First-principles data

Q: What does r2SCAN+rVV10 give for CdI3 in C2, #5 (+2.4% (100) biaxial strain)?
A: The strong-absorption onset (α = 10 μm⁻¹) is 2.530 eV, the reflectance (589 nm) is 19.80 %, the refractive index n (λ = 589 nm) is 2.603, the extinction coefficient κ (λ = 589 nm) is 0.002, the refractive index n (λ = 193 nm) is 2.045 and the extinction coefficient κ (λ = 193 nm) is 0.872.